Simulation summary

HSE gives trigonal Cs₃LaAs₂O₈ (P3̄m1, trigonal) a calculated E_g (direct) of 5.89 eV and a calculated E_g (with SOC) of 5.87 eV.

r²SCAN+rVV10 gives Ga₃PO₇(112̄0) on top of RbBr(100) a minimum atom–atom distance between film and substrate of 2.34 Å.

r²SCAN gives orthorhombic ordered Hf₀.₅Ti₀.₅O₂ (P2₁2₁2, orthorhombic) a per-atom electron population of the occupied Hf(5d) states of 1.7, a band center ε_5d − E_VBM of occupied Hf states of -3.22 eV, a per-atom electron population of the occupied Ti(3d) states of 1.9, a band center ε_3d − E_VBM of occupied Ti states of -3.10 eV, a per-atom electron population of the occupied O(2p) states of 4.9 and a band center ε_2p − E_VBM of occupied O states of -2.22 eV.

r²SCAN gives tetragonal Sc₂La₂BaO₇ (P4₂/mnm, tetragonal) an ω_LO,max of 695 1/cm.

r²SCAN with HSE06 band edges gives a gallium self-interstitial in α-silver gallate (R3̄m, rhombohedral) (remark: further charges may be stable) an E(3+/2+) - E_VBM of 0.31 eV, an E_CBM - E(3+/2+) of 1.71 eV, an E(2+/+) - E_VBM of 0.87 eV, an E_CBM - E(2+/+) of 1.15 eV, an E(+/0) - E_VBM of 1.98 eV and an E_CBM - E(+/0) of 0.04 eV.

r²SCAN gives orthorhombic germanium oxide (Ima2, orthorhombic) an electron Fröhlich coupling constant of 2.04, an electron-polaron binding energy E_b of 141 meV, a polaron mass for electrons of 0.76 m_e, an α_h of 7.63 and a mean energy of the longitudinal polar phonons of 67 meV.

r²SCAN+rVV10 gives PdS(100) on top of AgInSe₂(101) a work of separation of 0.750 J/m², a minimum atom–atom distance between film and substrate of 2.31 Å and an interface dipole potential step ΔV of 0.00107 eV.

optPBE-vdW gives trigonal Mo₃TiS₅Se₃ (P3m1, trigonal) (same cell size and shape as TiSn₃S₅Se₃) a DOS near E_F (about ±0.4 eV) of 0.791 states/eV per atom, a spin polarization P close to the Fermi level of 31.53 % and a maximum spin magnetic moment on a single atom of 1.809 μB.

HSE predicts that LaTcO5 (Cc) has a calculated energy gap of 2.51 eV.

SevenNet-l3i5 (machine-learned potential) predicts that tetragonal RuNb₂Ta₂ (I4/mmm, tetragonal) (remark: without LO-TO splitting) has a maximum zone-center phonon frequency (no LO-TO splitting) of 190 1/cm.

r²SCAN and r²SCAN+rVV10 gives monoclinic C₄H₁₂AgNS₅ (Cc, monoclinic) a largest component of the Pockels tensor of 5.50 pm/V, a largest product of the cubed refractive index and the Pockels coefficient of 45.8 pm/V and a max. EO figure of merit n³r/ε_r (ε_r parallel to the field) of 8.70 pm/V.

r²SCAN gives Y6InGa2 (Immm) a bare intraband plasma frequency ħω_p of 1.31 eV, a minimum principal-axis bare plasma energy ħω_p,min of 1.14 eV, an energy of the lowest-lying plasmon of 12.83 eV, a plasmonic quality factor −ε_1/ε_2 at 633 nm of 0.16, a solar absorptivity of the opaque material of 46 % and a light transmittance τ_v of a 10 nm layer of 33 %.

r²SCAN+U gives triclinic VP₂O₇ (P1̄, triclinic) a per-atom electron population of the occupied V(3d) states of 2.9, a band center ε_3d − E_VBM of occupied V states of -3.73 eV, a per-atom electron population of the occupied P(3p) states of 1.1, a band center ε_3p − E_VBM of occupied P states of -6.37 eV, a per-atom electron population of the occupied O(2p) states of 5.0 and a band center ε_2p − E_VBM of occupied O states of -3.96 eV.

HSE predicts that SrNpVO6 (P312) has a calculated energy gap of 2.36 eV.

PET-OMat-S (machine-learned potential) gives RhCu7 (Fm-3m) an atomic volume of 12.2 Å^3/atom.

r²SCAN predicts that monoclinic IrY₃O₇ (P2₁/m, monoclinic) has an atomic volume of 12.7 Å^3/atom.